Computed values

According to PET-OMAD-S (machine-learned potential), Ge₄SnSe₃Te₂ (R3m) (remark: without LO-TO splitting) has a top optical phonon of 187 cm-1.

According to DFT-PBEsol, Mg₂ZnC₃N₆ (C2/m) (remark: without LO-TO splitting) has a top optical phonon of 2096 cm-1.

According to DFT-HSE06, BiScO₄ (P2/c) (remark: without LO-TO splitting) has a top optical phonon of 699 cm-1.

According to DFT-PBEsol, In₆GaSb₇ (R3) (remark: without LO-TO splitting) has a top optical phonon of 197 cm-1.